When Zn2AgPd6 in Fmmm, no. 69 is calculated with PBEsol, the cell volume is 519.4 Å³ and the number of formula units Z is 4.